DFT results

We ran r²SCAN+rVV10 on a (101)-oriented surface of tetragonal MgIn2SnAs4 in I-42m, No. 121 (terminated by a half layer of Mg over As, from the bulk band edges) and found that its surface IP is 5.0 eV.

We ran DFT-HSE06 on a (101)-oriented surface of triclinic AgBi2F12 in P-1, No. 2 (terminated by F over F and F, from the bulk band edges) and found that its surface IP is 10.7 eV.

When a neutral vacancy on the sulfur sublattice (V_S) (next to 1 S) in a sheet of AsS2 (30-atom host supercell) is calculated with vdW-DF-C09, the IP is 5.4 eV.

We ran DFT-HSE06 on the (10-10) surface of Nd3MnAlS7 in P63 (ending in half a plane of Mn over 2 S, from the bulk band edges) (remark: 4f levels left out) and found that its surface IP is 5.5 eV.

When a (010)-oriented surface of orthorhombic Mg2ZnSeS2 in Cmc21, No. 36 (terminated by Mg2ZnSeS2 over Mg2ZnSeS2, from the bulk band edges) is calculated with DFT-r2SCAN, the surface IP is 6.5 eV.

When a (010)-oriented surface of monoclinic ZnBi2O4 in C2/m, No. 12 (8.5 Å thick film) is calculated with DFT-HSE06, the surface IP is 5.8 eV.

We ran DFT-HSE06 on an indium-on-niobium substitution (In_Nb) in a sheet of niobium oxide dibromide (NbOBr2) (1/8 substitution) and found that its IP is 6.2 eV.

We ran DFT-r2SCAN on a (001)-oriented surface of monoclinic Ca2MoO5 in C2, No. 5 and found that its surface IP is 5.5 eV.

We ran DFT-HSE06 on a (10-10)-oriented surface of trigonal Cd6Se5Te in P31m, No. 157 (13.1 Å thick film) and found that its surface IP is 6.2 eV.

When a (001)-oriented surface of monoclinic GeSi2O6 in C2, No. 5 is calculated with DFT-r2SCAN, the surface IP is 8.8 eV.

When a (0001)-oriented surface of ferroelectric barium aluminate (terminated by 3 Al over AlO3, from the bulk band edges) is calculated with DFT-r2SCAN, the surface IP is 6.6 eV.

When a (100)-oriented surface of monoclinic lanthanum diselenide (LaSe2) in P21/c, No. 14 (terminated by Se over La, from the bulk band edges) is calculated with DFT-HSE06, the surface IP is 5.4 eV.

We ran DFT-r2SCAN on a (11-1)-oriented surface of monoclinic yttrium tantalate (YTaO4) in P21/c, No. 14 (terminated by O over O and O, from the bulk band edges) and found that its surface IP is 7.0 eV.

We ran DFT-HSE06 on a (331)-oriented surface of cubic rubidium hexachlorostannate (Rb2SnCl6) in Fm-3m, No. 225 (terminated by 2 Cl (out of RbCl3) over RbCl (out of RbCl3) and Sn, from the bulk band edges) and found that its surface IP is 8.2 eV.

When a (100)-oriented surface of tetragonal ordered In0.8Al0.2P in I-4m2, No. 119 (8.2 Å thick film) is calculated with MGGAC, the surface IP is 5.9 eV.

We ran r²SCAN+U on a (0001)-oriented surface of trigonal NiGeTeO6 in P-31c, No. 163 and found that its surface IP is 7.2 eV.